Simulation summary

Q: What does SevenNet-0 (machine-learned potential) give for ZnGd3O [R-3m]?
A: The cell volume (hexagonal axes) is 328.3 Å³ and the number of formula units Z is 3.

Q: What does PET-MAD-S 1.6 (machine-learned potential) give for ZrNiGe [Pnma, orthorhombic]?
A: The cell volume is 187.2 Å³ and the number of formula units Z is 4.

Task: estimate the PET-OMat-S (machine-learned potential) result for ordered Mg0.5Zn0.5O [P3m1, trigonal].
Answer: cell volume (4 atoms) 49.24 Å³

Task: estimate the r2SCANh result for Si5C4Ge [I-4, tetragonal].
Answer: cell volume 239.4 Å³ and number of formula units Z 2